- KSr₂F₆ (Immm, no. 71): r2SCAN potassium 3p occupation number per atom 6.0, centre of gravity of the occupied K 3p states with respect to the top of the valence band -9.73 eV, fluorine 2p occupation number per atom 5.7, centre of gravity of the occupied F 2p states with respect to the top of the valence band -1.10 eV
- C3H15Mo3N3S4 (P-1): r2SCAN+rVV10 shifted to the HSE06 gap calculated excess of the optical onset over the energy gap 0.02 eV, E_onset (direct absorption, α = 10/μm) 1.21 eV, absorption coefficient at 589 nm from direct transitions 0.00 per μm, maximum theoretical PV efficiency for a 0.5-micrometer-thick absorber (direct absorption only) 20.2 %
- GeCu₂O₄ (Fddd, no. 70), -1% equibiaxial strain in (110): CHGNet 0.3.0 (machine-learned potential) frequency of the lowest Γ-point optical mode (negative values denote imaginary frequencies) 82.35 cm-1
- RbK2PdF5 (P4/mbm), (101) surface, ending in F over F, RbPd (out of RbPdF) and F, from the bulk band edges: HSE06 E_vac − E_CBM 3.2 eV
- Cs2Cd2Po2S (C2/m): r2SCAN+rVV10 shifted to the HSE06 gap calculated excess of the optical onset over the energy gap 0.09 eV, E_onset (direct absorption, α = 10/μm) 2.43 eV, absorption coefficient at 589 nm from direct transitions 3.4 per μm, maximum theoretical PV efficiency for a 0.5-micrometer-thick absorber (direct absorption only) 23.9 %
- Ca3FeN3 (Cmcm): r2SCAN + spin-orbit coupling orbital magnetic moment of iron with spins along c -0.014 Bohr magnetons
- NdAlGe (I41md): r2SCAN shear modulus 57 GPa, modulus of elasticity 139 GPa
- cubic double perovskite Ba₂CaReO₆: r2SCAN slope of ln(magnetic moment) vs. ln(volume) 0.08
- Ca6TiO8 (Fm-3m): r2SCAN electron Fröhlich coupling constant 4.18, polaron binding energy for electrons 318 meV, m*_pol (electron) 6.1 m₀, valence-band Fröhlich constant 4.55, stabilisation energy of the hole polaron 349 meV, polaron mass for holes 9.7 m₀
- Y₂ScPd (P4/mmm, no. 123): r2SCAN worst-axis ρ0λ 24.1 ×10⁻¹⁶ Ω m², current spin polarization 2 %
- I4/mmm indium(101)/Pnma cobalt monoboride (210) interface, lattice match 2: r2SCAN+rVV10 W_sep 2.18 J m-2, shortest distance across the interface 2.38 Å, Φ(In) − Φ(CoB) -1.38 eV
- C₁₂H₈CuIN₂ (P1̄, no. 2): HSE06 calculated energy gap 2.0 eV